DFT results

DFT-HSE06 gives ordered La<sub>3</sub>In<sub>0.75</sub>Al<sub>0.25</sub> (space group #123) a calculated bandgap energy of 0.00 eV.
r²SCAN + spin-orbit coupling gives Ni1 Pt1 Rh1 Zr1 (space group #47) an orbital moment μ<sub>L</sub> of Zr for spins parallel to the c axis of -0.002 μB, an orbital moment μ<sub>L</sub> of Pt for spins parallel to the c axis of 0.032 μB, an orbital moment μ<sub>L</sub> of Zr for spins parallel to the a axis of -0.002 μB and an orbital moment μ<sub>L</sub> of Ni for spins parallel to the a axis of 0.026 μB.